{"formula": "RbBiHgTe3", "sg": "Cmcm", "xc": "r2SCAN+rVV10", "field gradient Vzz (Rb) [×10²¹ V/m²]": 0.49, "field gradient's asymmetry (Rb)": 0.85, "quadrupole coupling size (Rb) [MHz]": 1.57, "highest NQR line (Rb) [MHz]": 0.877, "field gradient Vzz (Bi) [×10²¹ V/m²]": 14.8, "field gradient's asymmetry (Bi)": 0.15}
{"formula": "RbInO", "sg": "C2/m", "xc": "r2SCAN+rVV10", "field gradient Vzz (Rb) [×10²¹ V/m²]": -4.40, "field gradient's asymmetry (Rb)": 0.90, "quadrupole coupling size (Rb) [MHz]": 14.2, "highest NQR line (Rb) [MHz]": 7.99, "field gradient Vzz (In) [×10²¹ V/m²]": -20.5, "field gradient's asymmetry (In)": 0.35}
{"formula": "BaAu2Zn9", "sg": "I41/amd", "xc": "r²SCAN", "field gradient Vzz (Ba) [×10²¹ V/m²]": -0.75, "field gradient's asymmetry (Ba)": 0.00, "quadrupole coupling size (Ba) [MHz]": 4.29, "highest NQR line (Ba) [MHz]": 2.15}
{"formula": "Sc4Mg5Zr4", "sg": "I4/m", "xc": "r²SCAN", "field gradient Vzz (Sc) [×10²¹ V/m²]": 1.00, "field gradient's asymmetry (Sc)": 0.97, "quadrupole coupling size (Sc) [MHz]": 5.35, "highest NQR line (Sc) [MHz]": 1.03, "field gradient Vzz (Zr) [×10²¹ V/m²]": 4.76, "field gradient's asymmetry (Zr)": 0.71}
{"formula": "PdAu3Bi4", "sg": "Pmm2", "xc": "r²SCAN", "field gradient Vzz (Pd) [×10²¹ V/m²]": 2.51, "field gradient's asymmetry (Pd)": 0.49, "quadrupole coupling size (Pd) [MHz]": 40.1, "highest NQR line (Pd) [MHz]": 11.5}
{"formula": "Sc2Ni4ZnGa3", "sg": "P-4m2", "xc": "r²SCAN", "field gradient Vzz (Sc) [×10²¹ V/m²]": 2.92, "field gradient's asymmetry (Sc)": 0.14, "quadrupole coupling size (Sc) [MHz]": 15.5, "highest NQR line (Sc) [MHz]": 3.32, "field gradient Vzz (Zn) [×10²¹ V/m²]": -4.46, "field gradient's asymmetry (Zn)": 0.00}
{"formula": "La2IrAuC", "sg": "P4/mmm", "xc": "r²SCAN", "field gradient Vzz (La) [×10²¹ V/m²]": -25.9, "field gradient's asymmetry (La)": 0.28, "quadrupole coupling size (La) [MHz]": 129, "highest NQR line (La) [MHz]": 27.5, "field gradient Vzz (C) [×10²¹ V/m²]": -3.86, "field gradient's asymmetry (C)": 0.00}
{"formula": "Cs2EuBr2Cl2", "sg": "I4/mmm", "xc": "r2SCAN+rVV10", "field gradient Vzz (Cs) [×10²¹ V/m²]": -1.78, "field gradient's asymmetry (Cs)": 0.00, "quadrupole coupling size (Cs) [MHz]": 0.148, "highest NQR line (Cs) [MHz]": 0.032, "field gradient Vzz (Eu) [×10²¹ V/m²]": 2.77, "field gradient's asymmetry (Eu)": 0.00}
{"formula": "La2RuAl", "sg": "Cm", "xc": "r²SCAN", "field gradient Vzz (Ru) [×10²¹ V/m²]": -15.1, "field gradient's asymmetry (Ru)": 0.45, "quadrupole coupling size (Ru) [MHz]": 168, "highest NQR line (Ru) [MHz]": 48.7, "field gradient Vzz (Al) [×10²¹ V/m²]": -3.38, "field gradient's asymmetry (Al)": 0.83}
{"formula": "YCuS2", "sg": "P2/m", "xc": "r²SCAN", "field gradient Vzz (Cu) [×10²¹ V/m²]": 1.08, "field gradient's asymmetry (Cu)": 0.34, "quadrupole coupling size (Cu) [MHz]": 5.75, "highest NQR line (Cu) [MHz]": 2.93}
{"formula": "Sc3ZnAl3Ge2", "sg": "P-62m", "xc": "r²SCAN", "field gradient Vzz (Sc) [×10²¹ V/m²]": 0.76, "field gradient's asymmetry (Sc)": 0.38, "quadrupole coupling size (Sc) [MHz]": 4.07, "highest NQR line (Sc) [MHz]": 0.858, "field gradient Vzz (Zn) [×10²¹ V/m²]": -1.98, "field gradient's asymmetry (Zn)": 0.00}
{"formula": "WCoPt6", "sg": "C2/m", "xc": "r²SCAN", "field gradient Vzz (W) [×10²¹ V/m²]": -2.02, "field gradient's asymmetry (W)": 0.69, "field gradient Vzz (Co) [×10²¹ V/m²]": -3.46, "field gradient's asymmetry (Co)": 0.62, "quadrupole coupling size (Co) [MHz]": 35.1, "highest NQR line (Co) [MHz]": 7.22}
{"formula": "Rb3CaHg2F9", "sg": "P-3m1", "xc": "r²SCAN", "field gradient Vzz (Ca) [×10²¹ V/m²]": -0.059, "field gradient's asymmetry (Ca)": 0.00, "quadrupole coupling size (Ca) [MHz]": 0.058, "highest NQR line (Ca) [MHz]": 0.012}
{"formula": "Pr2MoB2O9", "sg": "P-1", "xc": "r²SCAN", "field gradient Vzz (Mo) [×10²¹ V/m²]": -9.86, "field gradient's asymmetry (Mo)": 0.22, "quadrupole coupling size (Mo) [MHz]": 5.24, "highest NQR line (Mo) [MHz]": 1.56}
{"formula": "(NH4)4Rh(NO3)Cl6", "sg": "R32", "xc": "r2SCAN+rVV10", "field gradient Vzz (Cl) [×10²¹ V/m²]": 18.1, "field gradient's asymmetry (Cl)": 0.08, "quadrupole coupling size (Cl) [MHz]": 35.8, "highest NQR line (Cl) [MHz]": 17.9}
{"formula": "PdCuAg", "sg": "C2/m", "xc": "r²SCAN", "field gradient Vzz (Pd) [×10²¹ V/m²]": -2.58, "field gradient's asymmetry (Pd)": 0.21, "quadrupole coupling size (Pd) [MHz]": 41.1, "highest NQR line (Pd) [MHz]": 12.2, "field gradient Vzz (Cu) [×10²¹ V/m²]": 1.12, "field gradient's asymmetry (Cu)": 0.24}
{"formula": "La2SnSe", "sg": "Cmcm", "xc": "r2SCAN+rVV10", "field gradient Vzz (Sn) [×10²¹ V/m²]": -16.8, "field gradient's asymmetry (Sn)": 0.34, "field gradient Vzz (Se) [×10²¹ V/m²]": -4.92, "field gradient's asymmetry (Se)": 0.00}
{"formula": "Ca2CoIn8", "sg": "P4/mmm", "xc": "r²SCAN", "field gradient Vzz (Ca) [×10²¹ V/m²]": 0.37, "field gradient's asymmetry (Ca)": 0.00, "quadrupole coupling size (Ca) [MHz]": 0.366, "highest NQR line (Ca) [MHz]": 0.078, "field gradient Vzz (Co) [×10²¹ V/m²]": -0.27, "field gradient's asymmetry (Co)": 0.00}
{"formula": "CdInIBr4", "sg": "C2/m", "xc": "r2SCAN+rVV10", "field gradient Vzz (I) [×10²¹ V/m²]": -43.6, "field gradient's asymmetry (I)": 0.40, "quadrupole coupling size (I) [MHz]": 726, "highest NQR line (I) [MHz]": 211}
{"formula": "HfMnSi", "sg": "Pnma", "xc": "r²SCAN", "field gradient Vzz (Hf) [×10²¹ V/m²]": 6.50, "field gradient's asymmetry (Hf)": 0.16, "quadrupole coupling size (Hf) [MHz]": 530, "highest NQR line (Hf) [MHz]": 113, "field gradient Vzz (Mn) [×10²¹ V/m²]": 1.54, "field gradient's asymmetry (Mn)": 0.97}
{"formula": "ZrTi4Cu", "sg": "P4/mmm", "xc": "r²SCAN", "field gradient Vzz (Zr) [×10²¹ V/m²]": -9.43, "field gradient's asymmetry (Zr)": 0.00, "quadrupole coupling size (Zr) [MHz]": 40.1, "highest NQR line (Zr) [MHz]": 12.0, "field gradient Vzz (Cu) [×10²¹ V/m²]": -4.32, "field gradient's asymmetry (Cu)": 0.00}
{"formula": "NiPt3Ge4", "sg": "Pm", "xc": "r²SCAN", "field gradient Vzz (Ni) [×10²¹ V/m²]": -2.29, "field gradient's asymmetry (Ni)": 0.09, "quadrupole coupling size (Ni) [MHz]": 8.97, "highest NQR line (Ni) [MHz]": 4.49}
{"formula": "Ni2Ga", "sg": "P63/mmc", "xc": "r²SCAN", "field gradient Vzz (Ga) [×10²¹ V/m²]": 5.56, "field gradient's asymmetry (Ga)": 0.00, "quadrupole coupling size (Ga) [MHz]": 23.0, "highest NQR line (Ga) [MHz]": 11.5}
{"formula": "Na2UNbO6", "sg": "P4mm", "xc": "r2SCAN+U", "field gradient Vzz (Na) [×10²¹ V/m²]": -0.34, "field gradient's asymmetry (Na)": 0.96, "quadrupole coupling size (Na) [MHz]": 0.864, "highest NQR line (Na) [MHz]": 0.494, "field gradient Vzz (Nb) [×10²¹ V/m²]": 8.91, "field gradient's asymmetry (Nb)": 0.00}
{"formula": "TlMoOI4", "sg": "C2", "xc": "r2SCAN+U+rVV10", "field gradient Vzz (Tl) [×10²¹ V/m²]": -3.63, "field gradient's asymmetry (Tl)": 0.90, "field gradient Vzz (Mo) [×10²¹ V/m²]": -3.21, "field gradient's asymmetry (Mo)": 0.89, "quadrupole coupling size (Mo) [MHz]": 1.71, "highest NQR line (Mo) [MHz]": 0.459}
{"formula": "Hf2ZrCu6", "sg": "P6/mmm", "xc": "r²SCAN", "field gradient Vzz (Hf) [×10²¹ V/m²]": 10.5, "field gradient's asymmetry (Hf)": 0.00, "quadrupole coupling size (Hf) [MHz]": 852, "highest NQR line (Hf) [MHz]": 183, "field gradient Vzz (Zr) [×10²¹ V/m²]": 6.95, "field gradient's asymmetry (Zr)": 0.00}
{"formula": "Nb4Fe2In5", "sg": "P2/m", "xc": "r²SCAN", "field gradient Vzz (Fe) [×10²¹ V/m²]": -3.21, "field gradient's asymmetry (Fe)": 0.71}
{"formula": "LaMgIn", "sg": "Imma", "xc": "r²SCAN", "field gradient Vzz (La) [×10²¹ V/m²]": 9.48, "field gradient's asymmetry (La)": 0.92, "quadrupole coupling size (La) [MHz]": 47.2, "highest NQR line (La) [MHz]": 9.20, "field gradient Vzz (Mg) [×10²¹ V/m²]": 0.59, "field gradient's asymmetry (Mg)": 0.50}
{"formula": "La2Ni2In", "sg": "Pbam", "xc": "r²SCAN", "field gradient Vzz (In) [×10²¹ V/m²]": -6.28, "field gradient's asymmetry (In)": 0.99, "quadrupole coupling size (In) [MHz]": 117, "highest NQR line (In) [MHz]": 17.9}
{"formula": "Ag6Zn5Ga", "sg": "Cmmm", "xc": "r²SCAN", "field gradient Vzz (Ga) [×10²¹ V/m²]": 0.42, "field gradient's asymmetry (Ga)": 0.59, "quadrupole coupling size (Ga) [MHz]": 1.72, "highest NQR line (Ga) [MHz]": 0.910}
{"formula": "Rh4BeSi2", "sg": "P4/mmm", "xc": "r²SCAN", "field gradient Vzz (Rh) [×10²¹ V/m²]": 0.67, "field gradient's asymmetry (Rh)": 0.41, "field gradient Vzz (Be) [×10²¹ V/m²]": 0.03}
{"formula": "LiAc2FeO6", "sg": "Fm-3m", "xc": "r2SCAN+U", "field gradient Vzz (Li) [×10²¹ V/m²]": 0.00, "field gradient Vzz (Ac) [×10²¹ V/m²]": 0.27, "field gradient Vzz (O) [×10²¹ V/m²]": 8.58, "field gradient's asymmetry (O)": 0.00}